Calculated properties

[PBEsol] SrRu₂Ge₂ (space group I4/mmm, #139): ρ(300 K) for 8 nm × 8 nm wire = 48.5 μΩ cm
[PBEsol] NiCuZn (space group P4mm, #99): ρ(300 K) for 8 nm × 8 nm wire = 14.4 μΩ cm
[PBEsol] Mg₂Pt (space group I4/mcm, #140): ρ(300 K) for 8 nm × 8 nm wire = 30.1 μΩ cm
[PBEsol] Lu2IrPd (space group Fm-3m): ρ(300 K) for 8 nm × 8 nm wire = 13.9 μΩ cm
[PBEsol] CaRuBH (space group P4/nmm, #129): ρ(300 K) for 8 nm × 8 nm wire = 60.1 μΩ cm
[PBEsol] LiNi₂Be (space group Fm3̄m, #225): ρ(300 K) for 8 nm × 8 nm wire = 20.3 μΩ cm
[PBEsol] TiNbS₂ (space group P6̄m2, #187): ρ(300 K) for 8 nm × 8 nm wire = 21.3 μΩ cm
[PBEsol] Pt₂CdZn (space group Pmmm, #47): ρ(300 K) for 8 nm × 8 nm wire = 13.3 μΩ cm